Computed values

Experimentally, BaWO4 (tetragonal, I41/a) has a linear thermal expansion coefficient of 23 10⁻⁶/K (along c). BaWO4 (I41/amd) was studied in r2SCAN (remark: doubtful: two programs disagree under PBEsol), where its αV/3 (300 K) equals 3.738 ×10⁻⁶ K⁻¹.
Experimentally, BeO (P63mc) has a linear thermal expansion coefficient of 7.5 10⁻⁶/K (100% pure) and a Grüneisen parameter of 1.19 (298 K). Within r2SCAN, beta-beryllium oxide (remark: doubtful: two programs disagree under PBEsol) is found to have an αV/3 (300 K) of 4.517 ×10⁻⁶ K⁻¹ and a mode-averaged Grüneisen parameter at room temperature of 0.926.